DFT results

r²SCAN predicts that Ca2CoIn8 (P4/mmm, no. 123) has a net moment of 0.00 μB/atom.
r2SCAN+rVV10 gives EuIn2P2 (P63/mmc, no. 194) a mean Bader charge (Eu) of 1.37 e, a mean Bader charge (In) of 0.64 e and a mean Bader charge (P) of -1.33 e.